- barium strontium titanium oxide (Ba2SrTi3O9) (P3m1): AM05 (remark: doubtful: it includes the strain energy of another functional's geometry) ΔHf -3.11 eV/atom
- manganese iron boride (Mn2FeB2) (Cmmm): r²SCAN ΔHf -0.27 eV/atom
- Hf2ZrS3Se3 (P3m1): SG4 (remark: doubtful: it includes the strain energy of another functional's geometry) ΔHf -1.43 eV/atom
- Sn2CSi (R3m): HSE ΔHf 0.63 eV/atom
- UPdAu4 (F-43m): GGA-PBEsol ΔHf -0.04 eV/atom
- Ho2NiB4O10 (P21/c): r2SCAN+U ΔHf -3.02 eV/atom
- ScSiBO5 (P21/c): r²SCAN ΔHf -3.01 eV/atom
- Au2CdZn3AlGaS8 (P1): GGA-PBEsol ΔHf -0.64 eV/atom